First-principles data

Compound; Space group; Method; Result
Ba2HfO4; I4/mmm; an estimate of Ce³⁺'s light (r2SCAN+U ΔSCF and a learned potential's force constants); "estimated Stokes shift of Ce³⁺ 0.39 eV; estimated width of each of Ce³⁺'s two emission bands at 300 K 253 meV"
tetradymite-type Hf2PTe2; R-3m; r2SCAN+rVV10; "electrons per atom (filled shells, Hf 5d) 3.1; electrons per atom (filled shells, P 3p) 3.8; band centre from the Fermi level (filled shells, P 3p) -4.38 eV; electrons per atom (filled shells, Te 5s) 1.8; band centre from the Fermi level (filled shells, Te 5s) -11.12 eV; electrons per atom (filled shells, Te 5p) 4.3"
Ca3Ag2Ge4; C2/m; DFT (r2SCAN); "permittivity at 633 nm (ε1) 3.5; permittivity at 633 nm (ε2) 13"
Br6CrK2Sn; P21/c; r2SCAN+U+rVV10; volume 30.9 Å³/atom